First-principles data

| Formula | Symmetry | Case | Functional | Result |
|---|---|---|---|---|
| RbNa5Be8O11 | P-1 | - | r²SCAN | Rb-site Vzz 6.93 ×10²¹ V/m²; asymmetry parameter of the electric field gradient at Rb 0.49; absolute value of the nuclear quadrupole coupling constant of rubidium 22.4 MHz; max. NQR freq. (Rb) 11.6 MHz |
| Tl2TiSb2Se6 | C2/m | - | HSE06 | calculated bandgap energy 1.0 eV |
| HfZr2N | Cmc21 | - | r²SCAN | plasma frequency ωp 2.5 eV; root mean square electron velocity on the Fermi surface 0.27 ×10⁶ m/s; Allen–Dynes logarithmically averaged phonon energy 20 meV; Allen–Dynes root-mean-square phonon frequency ω2 27 meV; λ⟨ω²⟩ 230 meV²; phonon energy at 50% of the integrated e-ph coupling strength λ 20 meV |
| Ag3Zn8Ga2 | R-3m | - | r²SCAN | real part of the dielectric constant at a wavelength of 633 nm -23; imaginary part of the dielectric function at 633 nm 28 |
| Ti5Ta5Mo2 | C2/m | - | r²SCAN | average QTAIM charge of Ti 0.99 e; average QTAIM charge of Ta -0.42 e; average QTAIM charge of Mo -1.43 e |
| C9H7N3OS | P-1 | - | r²SCAN+rVV10 | carbon 2p occupation number per atom 2.6; C 2p-band center vs. VBM (occupied states) -5.30 eV; hydrogen 1s occupation number per atom 0.6; H 1s-band center vs. VBM (occupied states) -6.55 eV; oxygen 2p occupation number per atom 4.7; O 2p-band center vs. VBM (occupied states) -3.33 eV |
| C34H18O20Sr5 | P-1 | - | r²SCAN+rVV10 | Pugh's ductility index (B/G) 1.80; longitudinal sound velocity 4.27 km s⁻¹; shear wave velocity 2.41 km s⁻¹; average acoustic velocity 2.69 km s⁻¹; θD 360 K; κL,min 1.0 W/(m K) |
| Mn3Pd4Pt | Cmmm | - | r²SCAN | N(EF) with SOC 0.40 per eV per atom |
| Cs6InAs3 | P21/m | - | r²SCAN+rVV10 | electron density-of-states effective mass 0.31 m₀; conduction-band effective DOS at 300 K 4.3e+18 per cm³; splitting between the lowest and second-lowest conduction bands 0.47 eV; valence-band hole effective mass 3.6 m₀; hole density-of-states effective mass 4.3 m₀; 300 K effective density of valence-band states NV 2.2e+20 per cm³ |
| InAl5As6 | C2 | neutral As interstitial, 48-atom cell, from the pure elements | PET-OMat-S (machine-learned potential) | formation energy 2.8 eV |
| CdTiO3 | Pmc21 | - | r²SCAN | effective mass of holes in the b direction 2.4 m₀; m*h,∥c 3.9 m₀; hole effective mass along the a axis 4.5 m₀ |
| MgCu4Sn-type GdMgNi4 | - | - | r²SCAN | CIE L* 80; CIELAB red-green coordinate a* 3; b* 8; CIE 1976 a,b chroma 9 |
| LaFeGe3 | I4mm | - | r²SCAN | density 7.11 g/cm³; energy above the convex hull of competing phases 29 meV atom⁻¹; cohesive energy (E_coh) 4.49 eV/atom; electronic density of states at the Fermi level N(EF) 0.33 per eV per atom |
| Sr2ZnMoO6 | Fm-3m | - | r²SCAN | shear modulus of elasticity 72.6 GPa; modulus of elasticity in tension 188 GPa; negative ratio of transverse to axial strain 0.29; density 5.77 g/cm³; hydrostatic bulk modulus 152 GPa; universal anisotropy index (5G_V/GR + KV/KR − 6) 0.09 |
| Ba2CaAu4Ga3 | P-4m2 | - | r²SCAN | DOS(EF) 0.55 per eV per atom |
| Li4MgPt2In | P-4m2 | - | r²SCAN | mean Li Bader volume 3.5 Å^3; mean Mg Bader volume 7.2 Å^3; mean Pt Bader volume 39.8 Å^3; mean In Bader volume 23.1 Å^3 |